Simulation summary

At the PBEsol level, the zirconium hafnium nitride ZrHfN2 in P-6m2 shows a cell volume of 46.28 Å³ and a number of formula units Z of 1.
At the r²SCAN+rVV10 level, ZrAs2Se5 in Pnma shows a volume of the unit cell of 769.6 Å³, a number of formula units Z of 4 and a volume per atom of 24.05 Å³.
At the r²SCAN level, the beryllium tungsten oxide BeWO4 in I4_1/amd shows a volume of the conventional unit cell of 215.5 Å³, a number of formula units Z of 4 and a volume per atom of 8.980 Å³.
According to r²SCAN, SrFe4Si2P2 in P4/nmm has a unit cell volume (Z = 8) of 1066 Å³.
According to r²SCAN, the zirconium iridium silicide Zr2Ir5Si3 in Cmc2_1 has a cell volume V (40 atoms) of 604.8 Å³.
According to PBE, the Ti-Mn-Tl compound Ti4MnTl2 in I4/mcm has a unit cell volume of 554.4 Å³ and a number of formula units Z of 4.
According to PET-OMat-S (machine-learned potential), In2PAs in P3m1 has a conventional cell volume of 112.1 Å³, a number of formula units Z of 1 and a volume per atom of 28.04 Å³.
According to LDA, KNa2POS3 in Cm has a volume of the conventional unit cell of 322.9 Å³ and a number of formula units Z of 2.
According to MS-PBEl, the Sr-Ag-Bi compound SrAgBi in P-6m2 has a unit cell volume (Z = 1) of 94.62 Å³ and a volume per atom of 31.54 Å³.
At the HSE06 level, BaZnAl3 in I4mm shows a cell volume V (Z = 2) of 228.0 Å³.
At the PBE level, the Y-In compound Y3In in Pm-3m shows a volume of the unit cell (Z = 1) of 115.3 Å³ and a volume per atom of 28.82 Å³.
According to PET-OMAD-S (machine-learned potential), HfZr2SiO8 in I-4 has a unit cell volume of 252.9 Å³ and a number of formula units Z of 2.
According to AM05, the Ir-Cu compound IrCu3 in Pmm2 has a cell volume V of 48.76 Å³ and a number of atoms in the cell of 4.
At the r²SCAN level, the rubidium silver arsenide RbAg4As2 in P6_3/mmc shows a unit cell volume of 326.8 Å³, a number of formula units Z of 2 and a volume per atom of 23.34 Å³.
At the r²SCAN+rVV10 level, the Pd-Bi compound PdBi2 in P4/mmm shows a unit-cell volume (3 atoms) of 78.66 Å³.
According to HSE06, the zirconium platinum antimonide ZrPtSb in Pnma has a cell volume V (12 atoms) of 235.1 Å³.
According to HSE06, Cu2Pa4O11 in C2/c has a cell volume V (Z = 4) of 1075 Å³.
According to MACE-MPA-0+D3(BJ) (machine-learned potential), Li2CO3 in C2/m has a volume of the unit cell of 211.8 Å³, a number of formula units Z of 4 and a volume per atom of 8.823 Å³.
At the r²SCAN+rVV10 level, the scandium hafnium telluride ScHf3Te8 in R-3m shows a volume of the unit cell (hexagonal axes, Z = 3) of 1132 Å³.
According to r²SCAN, ScMg3Pd2 in Fd-3m has a conventional cell volume of 1822 Å³ and a number of atoms in the cell of 96.
At the PET-MAD-S 1.6+D3(BJ) (machine-learned potential) level, cubic BaTiO3 in Pm-3m shows a unit cell volume of 63.08 Å³ and a number of atoms in the cell of 5.
At the MACE-MPA-0 (machine-learned potential) level, GeSi2C2Sn in P3m1 shows a unit cell volume of 94.77 Å³ and a number of formula units Z of 1.
At the PET-OMat-S (machine-learned potential) level, Bi3Fe2NiS8 in R3m shows a unit-cell volume (hexagonal axes) of 941.3 Å³ and a number of atoms in the cell of 42.
According to MACE-MPA-0 (machine-learned potential), the platinum nickel silicide PtNiSi2 in Pmn2_1 has a cell volume (Z = 2) of 110.4 Å³ and a volume per atom of 13.80 Å³.